{"compound": "RuSb", "space_group": "Pnma, #62", "method": "PBEsol", "unit cell volume (8 atoms) [Å³]": 145.5, "volume per atom [Å³]": 18.18}
{"compound": "B7N5As2", "space_group": "I-4m2, #119", "method": "PBEsol", "unit cell volume (Z = 2) [Å³]": 217.3}
{"compound": "wurtzite MnTe", "space_group": "P63mc, #186", "method": "PBEsol", "remark": "not the ground state", "cell volume V (Z = 2) [Å³]": 122.5, "volume per atom [Å³]": 30.62}
{"compound": "KAsOF4", "space_group": "P21/c", "method": "r2SCAN", "cell volume [Å³]": 396.8, "number of formula units Z": 4, "volume per atom [Å³]": 14.17}
{"compound": "Ba2Sb2Se5", "space_group": "P21/c", "method": "PBEsol", "conventional cell volume (18 atoms) [Å³]": 557.6, "volume per atom [Å³]": 30.98}
{"compound": "Au3InBi2", "space_group": "I4/mmm, #139", "method": "PBEsol", "volume of the unit cell [Å³]": 289.6, "number of atoms in the cell": 12}
{"compound": "MgGaB2C2", "space_group": "Pmm2, #25", "method": "revTPSS", "unit cell volume (6 atoms) [Å³]": 64.00}
{"compound": "Na2MnCr2Se6", "space_group": "C2/m, #12", "method": "r2SCAN", "unit cell volume (22 atoms) [Å³]": 488.6, "volume per atom [Å³]": 22.21}
{"compound": "KFeSiO4", "space_group": "Pna21, #33", "method": "r²SCAN+U+rVV10", "cell volume V [Å³]": 412.4, "number of formula units Z": 4}
{"compound": "KTa3S6", "space_group": "P-62m, #189", "method": "r²SCAN+rVV10", "cell volume V [Å³]": 232.5, "number of formula units Z": 1}
{"compound": "Hf2TiCrN4", "space_group": "P2/m, #10", "method": "r2SCAN", "unit cell volume (Z = 1) [Å³]": 83.56}
{"compound": "chalcopyrite BeSiAs2", "method": "GAM", "cell volume (16 atoms) [Å³]": 313.2, "volume per atom [Å³]": 19.58}
{"compound": "YScAlN3", "space_group": "C2/m", "method": "r2SCAN", "unit cell volume [Å³]": 280.0, "number of atoms in the cell": 24, "volume per atom [Å³]": 11.67}
{"compound": "Sr2InAl7", "space_group": "P-4m2", "method": "r2SCAN", "volume of the unit cell [Å³]": 230.4, "number of formula units Z": 1}
{"compound": "W2MoO9", "space_group": "Cmmm, #65", "method": "PET-MAD-S 1.6 (machine-learned potential)", "unit cell volume [Å³]": 357.6, "number of formula units Z": 2}
{"compound": "Li2Cu", "space_group": "P4/mmm", "method": "r²SCAN+SOC", "unit-cell volume (6 atoms) [Å³]": 86.42}